DFT results

At the r2SCAN+rVV10 shifted to the HSE06 gap level, C16H16 (P21/c) shows a refractive index at 589 nm (at 43° from a) of 1.61, a refractive index at 589 nm (at 39° from c) of 2.04 and a refractive index at 589 nm (along b) of 2.10.
According to r2SCAN+rVV10, AsPd3Se (C2/m) has a volume of 17.6 Å³/atom.
At the r²SCAN level, interstitial N in amorphous ZrSiO4 (mean over sites, Fermi level at the valence band's top, against N2 molecules) (remark: the same calculation in HSE06 failed its lab check; a learned potential made the glass) shows a formation energy (charge +1) of 1.83 eV, a formation energy (charge 0) of 3.46 eV, a formation energy (charge -1) of 5.49 eV, a formation energy (charge -2) of 8.51 eV and a formation energy (charge -3) of 10.91 eV.
According to r2SCAN + SOC, MgFeRh2C (magnesium iron rhodium carbide) (P4/mmm) has an orbital moments (spins along c, C) of 0.003 μB and an orbital moments (spins along a, C) of -0.001 μB.
At the LDA level, the (010) surface of TaAu5 (Amm2) (5.6 Å film) (remark: doubtful: the cells may differ in a second way, such as a distortion that only some of them made, so their differences needn't come from the stated change) shows a density of states within about 0.2 eV of the Fermi level of 0.528 states/eV per atom.
According to r²SCAN, TiVCAs (P-3m1) has a unscreened plasma energy of free electrons of 2.80 eV, a lowest plasmon of 21.47 eV, a plasmonic quality −ε1/ε2 at 633 nm of 0.00, a sunlight absorbed by an opaque piece of 44 %, a daylight through a 10 nm film of 29 % and a width of hyperbolic range of 0.00 eV.
According to r²SCAN, Cs3NaGe4 (Cmcm) has a formation energy of -0.30 eV/atom.
According to r²SCAN, C2GeNiV4 (P-6m2) has an interband ε2 (3 eV) of 13 and an interband ε2 (5 eV) of 14.
At the r2SCAN with HSE06 band edges level, the O_i defect in Mg3Nb2O8 (magnesium niobium oxide) (Cmce) shows a zero phonon line (electron capture at charge 0) of 3.08 eV and a classical barrier to nonradiative capture (electron capture at charge 0) of 0.00 eV.
According to r²SCAN, BaGa2O4 (barium gallium oxide) (P63) has an electron effective mass of 0.39 m_e.
According to r²SCAN, BiP3S2Y6 (C2/m) has a calculated band gap with spin-orbit coupling of 0.00 eV.
At the r²SCAN level, Ge2NbO6Ru (R3) (remark: doubtful: it includes the strain energy of another functional's geometry) shows a formation energy of -1.71 eV/atom.